Calculated properties

## glassy Si3N4, La_Si
HSE results
remark: this method missed its lab check in oxides; a learned potential made the glass; only 2 of 6 sites gave a value
spread (1σ) across sites of the vertical defect level above Ev for charge 0 to -1: 0.19 eV

## glassy InGaZnO4, Ni_Ga
HSE results
remark: this method missed its lab check; a learned potential made the glass
spread (1σ) across sites of the vertical defect level above Ev for charge -1 to 0: 0.23 eV